DFT results

Calculations on SrNi(SO₄)₂ (space group R-3) with HSE06 yield a sizes of the largest moments within atomic spheres (Ni) of 1.76 μB.

Calculations on gold difluoride (space group Immm) with HSE06 yield a sizes of the largest moments within atomic spheres (Au) of 0.57 μB.